{"compound": "Sr2InNbO6", "space_group": "P21/c", "system": "N on O's site, site 4e at 0.19 0.21 0.46, in the growth that favours it most", "method": "r2SCAN with HSE06 band edges", "remark": "further charges may be stable", "formation energy with Fermi level at valence band top (charge +3) [eV]": -1.87, "formation energy with Fermi level at valence band top (charge +2) [eV]": -0.50, "formation energy with Fermi level at valence band top (charge +1) [eV]": 1.33, "formation energy with Fermi level at valence band top (charge 0) [eV]": 2.90, "formation energy with Fermi level at valence band top (charge -1) [eV]": 4.82}
{"compound": "Hf₃SiO₈", "space_group": "No. 121", "system": "point defect Hᵢ, in the growth limit that most favours this defect", "method": "r2SCAN with HSE06 band edges", "formation energy with Fermi level at valence band top (charge +1) [eV]": -1.75, "formation energy with Fermi level at valence band top (charge -1) [eV]": 6.63}
{"compound": "Ag₂HgSiS₄", "space_group": "No. 31", "system": "point defect V_{Hg}, in the growth limit that most favours this defect", "method": "r2SCAN with HSE06 band edges", "formation energy with Fermi level at valence band top (charge -2) [eV]": 2.38}
{"compound": "GeSiS₃", "space_group": "No. 14", "system": "point defect Hᵢ, in the growth limit that most favours this defect", "method": "r2SCAN+rVV10 with HSE06 band edges", "formation energy with Fermi level at valence band top (charge +1) [eV]": 0.19, "formation energy with Fermi level at valence band top (charge 0) [eV]": 1.86, "formation energy with Fermi level at valence band top (charge -1) [eV]": 2.86}
{"compound": "strontium calcium selenide (SrCa₂Se₃)", "space_group": "No. 164", "system": "point defect V_{Sr}, in the growth limit that most favours this defect", "method": "r2SCAN+rVV10 with HSE06 band edges", "formation energy with Fermi level at valence band top (charge +2) [eV]": 1.99, "formation energy with Fermi level at valence band top (charge -1) [eV]": 2.93, "formation energy with Fermi level at valence band top (charge -2) [eV]": 3.75}
{"compound": "scheelite-type ZrSiO₄", "system": "point defect N_{O}, in the growth limit that most favours this defect", "method": "r2SCAN with HSE06 band edges", "remark": "further charges may be stable", "formation energy with Fermi level at valence band top (charge +3) [eV]": -1.28, "formation energy with Fermi level at valence band top (charge +1) [eV]": 0.94, "formation energy with Fermi level at valence band top (charge 0) [eV]": 2.24, "formation energy with Fermi level at valence band top (charge -1) [eV]": 4.80}
{"compound": "calcium magnesium silicide (CaMgSi)", "space_group": "No. 62", "system": "point defect Siᵢ, in the growth limit that most favours this defect", "method": "r2SCAN with HSE06 band edges", "remark": "further charges may be stable", "formation energy with Fermi level at valence band top (charge +2) [eV]": 2.49, "formation energy with Fermi level at valence band top (charge +1) [eV]": 2.38, "formation energy with Fermi level at valence band top (charge 0) [eV]": 2.38}
{"compound": "Ca2ZnO3", "space_group": "Cmc21", "system": "La on Ca's site, in the growth that favours it most", "method": "r2SCAN with HSE06 band edges", "formation energy with Fermi level at valence band top (charge +1) [eV]": -2.19, "formation energy with Fermi level at valence band top (charge 0) [eV]": 1.81}
{"compound": "lithium terbium selenide (LiTbSe₂)", "space_group": "No. 166", "system": "point defect Li_{Tb}, in the growth limit that most favours this defect", "method": "r2SCAN with HSE06 band edges", "remark": "further charges may be stable", "formation energy with Fermi level at valence band top (charge 0) [eV]": 1.62, "formation energy with Fermi level at valence band top (charge -2) [eV]": 2.44}
{"compound": "Rb₂Cd(SeO₃)₂", "space_group": "No. 166", "system": "point defect F_{O}, in the growth limit that most favours this defect", "method": "r2SCAN with HSE06 band edges", "formation energy with Fermi level at valence band top (charge +1) [eV]": -1.20, "formation energy with Fermi level at valence band top (charge 0) [eV]": 1.30, "formation energy with Fermi level at valence band top (charge -1) [eV]": 4.83}
{"compound": "AgGaSiS₄", "space_group": "No. 82", "system": "point defect P_{Si}, in the growth limit that most favours this defect", "method": "r2SCAN with HSE06 band edges", "remark": "further charges may be stable", "formation energy with Fermi level at valence band top (charge +1) [eV]": -0.87, "formation energy with Fermi level at valence band top (charge 0) [eV]": 1.43, "formation energy with Fermi level at valence band top (charge -1) [eV]": 3.60, "formation energy with Fermi level at valence band top (charge -2) [eV]": 7.33, "formation energy with Fermi level at valence band top (charge -3) [eV]": 10.84}
{"compound": "theta-Al₂O₃", "system": "point defect Ga_{Al}, Wyckoff position 4i (0.09, 0, 0.3), at the chemical potential limit that most favours the defect", "method": "r2SCAN with HSE06 band edges", "formation energy with Fermi level at valence band top (charge 0) [eV]": 0.11, "formation energy with Fermi level at valence band top (charge -1) [eV]": 6.90, "formation energy with Fermi level at valence band top (charge -2) [eV]": 13.80}
{"compound": "As₂O₅", "space_group": "No. 92", "system": "point defect Ge_{As}, lattice site 4a (0.1 0.1 0), host decomposition products as atomic reservoirs", "method": "r2SCAN with HSE06 band edges", "formation energy with Fermi level at valence band top (charge +1) [eV]": 1.67, "formation energy with Fermi level at valence band top (charge 0) [eV]": 1.79, "formation energy with Fermi level at valence band top (charge -1) [eV]": 3.31}
{"compound": "barium gallium niobium oxide (Ba₂GaNbO₆)", "space_group": "No. 225", "system": "point defect Oᵢ, in the growth limit that most favours this defect", "method": "r2SCAN with HSE06 band edges", "remark": "further charges may be stable", "formation energy with Fermi level at valence band top (charge +1) [eV]": 2.29, "formation energy with Fermi level at valence band top (charge 0) [eV]": 3.21, "formation energy with Fermi level at valence band top (charge -1) [eV]": 6.50, "formation energy with Fermi level at valence band top (charge -2) [eV]": 9.77}
{"compound": "wurtzite BeSe", "space_group": "P63mc", "system": "interstitial Be, in the growth that favours it most", "method": "r2SCAN with HSE06 band edges", "formation energy with Fermi level at valence band top (charge +2) [eV]": 0.36, "formation energy with Fermi level at valence band top (charge +1) [eV]": 1.98, "formation energy with Fermi level at valence band top (charge 0) [eV]": 4.40, "formation energy with Fermi level at valence band top (charge -1) [eV]": 7.91, "formation energy with Fermi level at valence band top (charge -2) [eV]": 11.44, "formation energy with Fermi level at valence band top (charge -3) [eV]": 15.64}
{"compound": "BaTe₄O₉", "space_group": "No. 15", "system": "point defect K_{Ba}, in the growth limit that most favours this defect", "method": "r2SCAN with HSE06 band edges", "remark": "further charges may be stable", "formation energy with Fermi level at valence band top (charge -1) [eV]": 2.00}